First-principles data

Boltzmann equation in r2SCAN predicts that TaMnCu$_6$Te$_8$ [F-43m] (remark: without scattering by electrons or spins) has a ratio of the best direction's lattice thermal conductivity to the worst's at 300 K by the Boltzmann equation in r2SCAN of 1.00.
Boltzmann equation in r2SCAN+rVV10 predicts that GaZnAgPo$_3$ [Cm] (remark: without scattering by electrons; metallic, and in good metals electrons carry most of the heat; the lattice part leaves out scattering by electrons, so may be too high) has a ratio of the best direction's lattice thermal conductivity to the worst's at 300 K by the Boltzmann equation in r2SCAN of 1.40, a lattice thermal conductivity in its worst direction at 300 K by the Boltzmann equation in r2SCAN of 0.81 W/(m K) and a mean lattice thermal conductivity at 300 K by the Boltzmann equation in r2SCAN of 0.94 W/(m K).